1. Co5Ag6Cu (P3m1): EAM (force field) unit cell volume 172.5 Å³, number of formula units Z 1
2. AgAl (P2/m): EAM (force field) (remark: doubtful: it relaxed to a cell whose proportions differ from the given one's by over 8%) unit cell volume 100.1 Å³, number of atoms in the cell 6, volume per atom 16.68 Å³
3. trigonal FeGa2S4: r2SCAN+rVV10 unit cell volume (7 atoms) 139.7 Å³
4. RuNi2Si4 (R-3m): MACE-MPA-0 (machine-learned potential) unit cell volume (hexagonal axes) 284.6 Å³, number of atoms in the cell 21
5. CsSnBi (P63mc): r2SCAN unit cell volume 264.6 Å³, number of formula units Z 2, volume per atom 44.09 Å³
6. LaMgCo (P-62m): r2SCAN volume of the unit cell 209.9 Å³, number of formula units Z 3, volume per atom 23.32 Å³
7. Rb2PbCl6 (P-3m1): PET-OMat-S (machine-learned potential) unit cell volume (9 atoms) 301.3 Å³
8. Pb3Se2Te (P-3m1): LDA cell volume 174.1 Å³, number of atoms in the cell 6, volume per atom 29.02 Å³
9. Ca3MgAg2 (P4/mmm): PET-OMat-S (machine-learned potential) unit-cell volume 165.4 Å³, number of formula units Z 1
10. NbSe2 (P63/mmc): PBE+D3(BJ) conventional cell volume (6 atoms) 123.8 Å³
11. NbIr2Al (Fm-3m): vdW-DF3-opt1 volume of the conventional unit cell 242.8 Å³, number of atoms in the cell 16, volume per atom 15.18 Å³
12. ScHgGe (F-43m): r2SCAN volume of the conventional unit cell 271.3 Å³, number of formula units Z 4, volume per atom 22.61 Å³